Simulation summary

Q: What does r²SCAN+SOC give for p-type conduction in Ba5As2O2 [Ima2, orthorhombic]?
A: The Seebeck coefficient at 300 K and a carrier concentration of 1e+18 cm⁻³ is 615 uV/K, the Seebeck coefficient at 300 K and a carrier concentration of 1e+19 cm⁻³ is 417 uV/K, the Seebeck coefficient at 300 K and a carrier concentration of 1e+20 cm⁻³ is 221 uV/K and the Seebeck coefficient at 300 K and a carrier concentration of 1e+21 cm⁻³ is 48 uV/K.

Q: What does HSE06+SOC give for electrons in Ca2Ag3TaO6 [C2/m]?
A: The Seebeck coefficient at 300 K and a carrier concentration of 1e+18 cm⁻³ is -443 uV/K, the Seebeck coefficient at 300 K and a carrier concentration of 1e+19 cm⁻³ is -250 uV/K, the Seebeck coefficient at 300 K and a carrier concentration of 1e+20 cm⁻³ is -91 uV/K and the Seebeck coefficient at 300 K and a carrier concentration of 1e+21 cm⁻³ is -25 uV/K.

Q: What does HSE06+SOC give for n-type conduction in Li2PO2N [Cmc21, orthorhombic]?
A: The Seebeck coefficient at 300 K and a carrier concentration of 1e+18 cm⁻³ is -426 uV/K, the Seebeck coefficient at 300 K and a carrier concentration of 1e+19 cm⁻³ is -233 uV/K and the Seebeck coefficient at 300 K and a carrier concentration of 1e+20 cm⁻³ is -80 uV/K.

Task: estimate the r²SCAN+SOC result for p-type conduction in moissanite-6H (carborundum).
Answer: Seebeck coefficient at 300 K and a carrier concentration of 1e+18 cm⁻³ 608 uV/K, Seebeck coefficient at 300 K and a carrier concentration of 1e+19 cm⁻³ 410 uV/K, Seebeck coefficient at 300 K and a carrier concentration of 1e+20 cm⁻³ 215 uV/K and Seebeck coefficient at 300 K and a carrier concentration of 1e+21 cm⁻³ 58 uV/K

Q: What does r²SCAN+SOC give for n-type conduction in PdMgY2O6 [P21/c, monoclinic]?
A: The Seebeck coefficient at 300 K and a carrier concentration of 1e+18 cm⁻³ is -705 uV/K, the Seebeck coefficient at 300 K and a carrier concentration of 1e+19 cm⁻³ is -507 uV/K, the Seebeck coefficient at 300 K and a carrier concentration of 1e+20 cm⁻³ is -311 uV/K and the Seebeck coefficient at 300 K and a carrier concentration of 1e+21 cm⁻³ is -131 uV/K.

Q: What does r²SCAN+SOC give for p-type conduction in BaSr2As2O8 [R-3m, rhombohedral] (remark: The holes are so heavy that they may hop rather than move in bands, which the calculation assumes)?
A: The Seebeck coefficient at 300 K and a carrier concentration of 1e+18 cm⁻³ is 770 uV/K, the Seebeck coefficient at 300 K and a carrier concentration of 1e+19 cm⁻³ is 572 uV/K, the Seebeck coefficient at 300 K and a carrier concentration of 1e+20 cm⁻³ is 376 uV/K and the Seebeck coefficient at 300 K and a carrier concentration of 1e+21 cm⁻³ is 195 uV/K.

Task: estimate the r²SCAN+SOC result for p-type conduction in lithium orthogermanate (Li4GeO4) [Cmcm, orthorhombic].
Answer: Seebeck coefficient at 300 K and a carrier concentration of 1e+18 cm⁻³ 732 uV/K, Seebeck coefficient at 300 K and a carrier concentration of 1e+19 cm⁻³ 534 uV/K, Seebeck coefficient at 300 K and a carrier concentration of 1e+20 cm⁻³ 341 uV/K and Seebeck coefficient at 300 K and a carrier concentration of 1e+21 cm⁻³ 175 uV/K

Q: What does r²SCAN+SOC give for holes in Li4SrN2 [I41/amd] (remark: The undoped crystal's own electrons and holes change the coefficient by 10 μV/K or more up to 10¹⁸ per cm³ at 900 K, and the second set's often at heavier doping and lower temperature too. Those values hang on the gap, and on giving electrons and holes the same relaxation time. r2SCAN usually makes a gap too narrow. HSE06 gives these bands a gap of 1.83 eV)?
A: The Seebeck coefficient at 300 K and a carrier concentration of 1e+18 cm⁻³ is 699 uV/K, the Seebeck coefficient at 300 K and a carrier concentration of 1e+19 cm⁻³ is 501 uV/K, the Seebeck coefficient at 300 K and a carrier concentration of 1e+20 cm⁻³ is 303 uV/K and the Seebeck coefficient at 300 K and a carrier concentration of 1e+21 cm⁻³ is 113 uV/K.

Q: What does HSE06+SOC give for n-type conduction in TaZrBa2S6 [P21/c, monoclinic]?
A: The Seebeck coefficient at 300 K and a carrier concentration of 1e+18 cm⁻³ is -9 uV/K, the Seebeck coefficient at 300 K and a carrier concentration of 1e+19 cm⁻³ is -9 uV/K, the Seebeck coefficient at 300 K and a carrier concentration of 1e+20 cm⁻³ is -9 uV/K and the Seebeck coefficient at 300 K and a carrier concentration of 1e+21 cm⁻³ is -7 uV/K.

Q: What does r²SCAN+SOC give for p-type conduction in Be2SrK2F8 [R-3m, rhombohedral] (remark: The holes are so heavy that they may hop rather than move in bands, which the calculation assumes)?
A: The Seebeck coefficient at 300 K and a carrier concentration of 1e+18 cm⁻³ is 815 uV/K, the Seebeck coefficient at 300 K and a carrier concentration of 1e+19 cm⁻³ is 616 uV/K, the Seebeck coefficient at 300 K and a carrier concentration of 1e+20 cm⁻³ is 419 uV/K and the Seebeck coefficient at 300 K and a carrier concentration of 1e+21 cm⁻³ is 226 uV/K.

Q: What does r²SCAN+SOC give for p-type conduction in D024 Pt3Ti [P63/mmc, hexagonal] (remark: The undoped crystal's own electrons and holes change the coefficient by 10 μV/K or more up to 10²¹ per cm³ at 300 K, up to 10²¹ at 600 K and up to 10²¹ at 900 K, and the second set's often at heavier doping and lower temperature too. Those values, of which some even have their sign reversed, hang on the overlap, and on giving electrons and holes the same relaxation time. HSE06 gives these bands no gap)?
A: The Seebeck coefficient at 300 K and a carrier concentration of 1e+18 cm⁻³ is -8 uV/K, the Seebeck coefficient at 300 K and a carrier concentration of 1e+19 cm⁻³ is -7 uV/K, the Seebeck coefficient at 300 K and a carrier concentration of 1e+20 cm⁻³ is -1 uV/K and the Seebeck coefficient at 300 K and a carrier concentration of 1e+21 cm⁻³ is 64 uV/K.

Q: What does r²SCAN+SOC give for n-type conduction in caesium hydrogen sulphate (CsHSO4) [P21/c, monoclinic]?
A: The Seebeck coefficient at 300 K and a carrier concentration of 1e+18 cm⁻³ is -404 uV/K, the Seebeck coefficient at 300 K and a carrier concentration of 1e+19 cm⁻³ is -213 uV/K and the Seebeck coefficient at 300 K and a carrier concentration of 1e+20 cm⁻³ is -68 uV/K.

Task: estimate the HSE06+SOC result for electrons in Ba2H3Br [P-3m1].
Answer: Seebeck coefficient at 300 K and a carrier concentration of 1e+18 cm⁻³ -522 uV/K, Seebeck coefficient at 300 K and a carrier concentration of 1e+19 cm⁻³ -326 uV/K, Seebeck coefficient at 300 K and a carrier concentration of 1e+20 cm⁻³ -146 uV/K and Seebeck coefficient at 300 K and a carrier concentration of 1e+21 cm⁻³ -54 uV/K

Task: estimate the r²SCAN+SOC result for n-type conduction in caesium trivanadate (CsV3O8) [P21/m, monoclinic].
Answer: Seebeck coefficient at 300 K and a carrier concentration of 1e+18 cm⁻³ -645 uV/K, Seebeck coefficient at 300 K and a carrier concentration of 1e+19 cm⁻³ -447 uV/K, Seebeck coefficient at 300 K and a carrier concentration of 1e+20 cm⁻³ -249 uV/K and Seebeck coefficient at 300 K and a carrier concentration of 1e+21 cm⁻³ -69 uV/K

Task: estimate the HSE06+SOC result for n-type conduction in ordered Ba0.5Sr0.5F2 [I41/amd, tetragonal].
Answer: Seebeck coefficient at 300 K and a carrier concentration of 1e+18 cm⁻³ -406 uV/K, Seebeck coefficient at 300 K and a carrier concentration of 1e+19 cm⁻³ -215 uV/K and Seebeck coefficient at 300 K and a carrier concentration of 1e+20 cm⁻³ -69 uV/K

Task: estimate the r²SCAN+SOC result for n-type conduction in BiMg2O6As [Cmcm, orthorhombic].
Answer: Seebeck coefficient at 300 K and a carrier concentration of 1e+18 cm⁻³ -600 uV/K, Seebeck coefficient at 300 K and a carrier concentration of 1e+19 cm⁻³ -402 uV/K, Seebeck coefficient at 300 K and a carrier concentration of 1e+20 cm⁻³ -206 uV/K and Seebeck coefficient at 300 K and a carrier concentration of 1e+21 cm⁻³ -43 uV/K

Q: What does r²SCAN+SOC give for n-type conduction in MgAg2SiS4 [I-4, tetragonal]?
A: The Seebeck coefficient at 300 K and a carrier concentration of 1e+18 cm⁻³ is -319 uV/K, the Seebeck coefficient at 300 K and a carrier concentration of 1e+19 cm⁻³ is -140 uV/K and the Seebeck coefficient at 300 K and a carrier concentration of 1e+20 cm⁻³ is -38 uV/K.

Q: What does r²SCAN+SOC give for electrons in Zn3(AsO4)2 [P21/c]?
A: The Seebeck coefficient at 300 K and a carrier concentration of 1e+18 cm⁻³ is -361 uV/K, the Seebeck coefficient at 300 K and a carrier concentration of 1e+19 cm⁻³ is -175 uV/K and the Seebeck coefficient at 300 K and a carrier concentration of 1e+20 cm⁻³ is -51 uV/K.

Q: What does HSE06+SOC give for holes in KLa2NbO6 [C2/m] (remark: The holes are so heavy that they may hop rather than move in bands, which the calculation assumes)?
A: The Seebeck coefficient at 300 K and a carrier concentration of 1e+18 cm⁻³ is 757 uV/K, the Seebeck coefficient at 300 K and a carrier concentration of 1e+19 cm⁻³ is 558 uV/K, the Seebeck coefficient at 300 K and a carrier concentration of 1e+20 cm⁻³ is 361 uV/K and the Seebeck coefficient at 300 K and a carrier concentration of 1e+21 cm⁻³ is 168 uV/K.

Q: What does r²SCAN+SOC give for holes in BaO2 [Cmce] (remark: The holes are so heavy that they may hop rather than move in bands, which the calculation assumes)?
A: The Seebeck coefficient at 300 K and a carrier concentration of 1e+18 cm⁻³ is 711 uV/K, the Seebeck coefficient at 300 K and a carrier concentration of 1e+19 cm⁻³ is 512 uV/K, the Seebeck coefficient at 300 K and a carrier concentration of 1e+20 cm⁻³ is 314 uV/K and the Seebeck coefficient at 300 K and a carrier concentration of 1e+21 cm⁻³ is 119 uV/K.

Task: estimate the r²SCAN+SOC result for p-type conduction in BiRbSiS4 [P21/c, monoclinic].
Answer: Seebeck coefficient at 300 K and a carrier concentration of 1e+18 cm⁻³ 674 uV/K, Seebeck coefficient at 300 K and a carrier concentration of 1e+19 cm⁻³ 476 uV/K, Seebeck coefficient at 300 K and a carrier concentration of 1e+20 cm⁻³ 280 uV/K and Seebeck coefficient at 300 K and a carrier concentration of 1e+21 cm⁻³ 104 uV/K

Q: What does r²SCAN+SOC give for holes in BaSrAs6 [Cm] (remark: The undoped crystal's own electrons and holes change the coefficient by 10 μV/K or more up to 10²⁰ per cm³ at 300 K, up to 10²⁰ at 600 K and up to 10²⁰ at 900 K, and the second set's often at heavier doping and lower temperature too. Those values, of which some even have their sign reversed, hang on the overlap, and on giving electrons and holes the same relaxation time. r2SCAN can close a real gap. HSE06 gives these bands a gap of 0.03 eV)?
A: The Seebeck coefficient at 300 K and a carrier concentration of 1e+18 cm⁻³ is 12 uV/K, the Seebeck coefficient at 300 K and a carrier concentration of 1e+19 cm⁻³ is 14 uV/K, the Seebeck coefficient at 300 K and a carrier concentration of 1e+20 cm⁻³ is 25 uV/K and the Seebeck coefficient at 300 K and a carrier concentration of 1e+21 cm⁻³ is 11 uV/K.

Q: What does r²SCAN+SOC give for p-type conduction in NdKTe2 [R-3m, rhombohedral]?
A: The Seebeck coefficient at 300 K and a carrier concentration of 1e+18 cm⁻³ is 397 uV/K, the Seebeck coefficient at 300 K and a carrier concentration of 1e+19 cm⁻³ is 209 uV/K, the Seebeck coefficient at 300 K and a carrier concentration of 1e+20 cm⁻³ is 77 uV/K and the Seebeck coefficient at 300 K and a carrier concentration of 1e+21 cm⁻³ is 27 uV/K.

Q: What does HSE give for n-type conduction in Bi2SmO4I [P4/mmm, tetragonal]?
A: The Seebeck coefficient at 300 K and a carrier concentration of 1e+18 cm⁻³ is -319 uV/K, the Seebeck coefficient at 300 K and a carrier concentration of 1e+19 cm⁻³ is -140 uV/K and the Seebeck coefficient at 300 K and a carrier concentration of 1e+20 cm⁻³ is -38 uV/K.